## amorphous Al2O3–Nb2O5–TeO2 (25.2 mol% Al2O3, 7.3 mol% Nb2O5, 67.5 mol% TeO2)
r²SCAN+rVV10 results
remark: a learned potential made the glass
specific heat capacity in the harmonic approximation at 500 K: 0.542 J g⁻¹ K⁻¹
specific heat capacity in the harmonic approximation at 600 K: 0.563 J g⁻¹ K⁻¹